crystal; space group; functional; volume of the conventional unit cell (hexagonal axes) [Å³]; number of formula units Z
rhombohedral Ni6InSn5 intermetallic; R32, #155; MACE-MPA-0 (machine-learned potential); 637.1; 3